SCAN+rVV10 run on Cr2AsTe6 (space group P-31m, #162), constrained to the Cr2SbTe6 lattice finished: D(E) averaged from about 0.2 eV below to about 0.2 eV above EF = 0.504 states/eV per atom, spin polarization near EF = 5.71 %, maximum local spin moment = 3.040 μ_B
OFR2 run on HfCdZn (space group P4/nmm, #129), constrained to the HfAgZn lattice finished: D(E) averaged from about 0.2 eV below to about 0.2 eV above EF = 0.562 states/eV per atom
HSE12 run on YAu2In2 (space group I4/mmm, #139) finished: D(E) averaged from about 0.2 eV below to about 0.2 eV above EF = 0.377 states/eV per atom
GGA-PBEsol run on NiAs-type niobium(II) sulfide, pressure: 2.5 GPa finished: D(E) averaged from about 0.2 eV below to about 0.2 eV above EF = 0.652 states/eV per atom, mean magnitude of the group velocity on the Fermi surface = 5.269 10⁵ m/s
optB88-vdW run on SrIr4In6(001) (space group I-42m, #121), 15.0 Å thin film finished: D(E) averaged from about 0.2 eV below to about 0.2 eV above EF = 0.672 states/eV per atom
LDA (VWN) run on CrSnO2 (space group P63/mmc, #194), (11-20) in-plane biaxial strain of +1.5% (remark: doubtful: the average over energy may be far from the value at the Fermi level itself, and can even change the other way) finished: D(E) averaged from about 0.2 eV below to about 0.2 eV above EF = 0.185 states/eV per atom, spin polarization near EF = 46.63 %
r²SCAN+SOC run on Pt2CuAl6 (space group P-3m1, #164) finished: D(E) averaged from about 0.2 eV below to about 0.2 eV above EF = 0.330 states/eV per atom
GGA-PBEsol run on BaFeRhO6 (space group P312, #149) (remark: doubtful) finished: D(E) averaged from about 0.2 eV below to about 0.2 eV above EF = 0.251 states/eV per atom, spin polarization near EF = 47.66 %, Voigt–Reuss–Hill shear modulus = 37.81 GPa, Young's modulus E in the Hill approximation = 100.7 GPa, elastic constant C11 = 206.2 GPa, elastic constant C12 = 115.5 GPa
HSE run on manganese mononitride(110) (space group I4/m, #87), 10.5 Å thin film finished: D(E) averaged from about 0.2 eV below to about 0.2 eV above EF = 0.296 states/eV per atom
mBEEF run on SrMg5 (space group P6/mmm, #191) finished: D(E) averaged from about 0.2 eV below to about 0.2 eV above EF = 0.494 states/eV per atom
vdW-DF3-opt1 run on Sc2SbS (space group R-3m, #166) finished: D(E) averaged from about 0.2 eV below to about 0.2 eV above EF = 0.480 states/eV per atom, mean magnitude of the group velocity on the Fermi surface = 4.608 10⁵ m/s
MS2 run on InGa2AsSb2 (space group P3m1, #156) finished: D(E) averaged from about 0.2 eV below to about 0.2 eV above EF = 0.064 states/eV per atom